Simulation summary

When CrV2Te4 (space group C2/m, No. 12) is calculated with r²SCAN+SOC, the V orbital magnetic moment (spin quantization axis along b) is -0.023 μ_B.
We ran r²SCAN on SiO2 (space group P2_1/c, No. 14) and found that its effective mass m_n* for electrons 3° away from the a axis is 0.54 mₑ, its electron effective mass along the b axis is 0.56 mₑ and its m_e* at 3° from the ab-plane normal is 0.57 mₑ. Experimentally, SiO2 (amorphous) has an electron mass of 0.5 m_e (film, tunnelling effective mass, thermally grown thin oxide, Fowler-Nordheim tunnelling).